Calculated properties

SOGGA11-X gives Li2Al2SeS3 (P1) (P1 order with 58% unlike pairs) (remark: doubtful: it includes the strain energy of another functional's geometry) an energy relative to the C2 ordering of 82.64 meV atom⁻¹.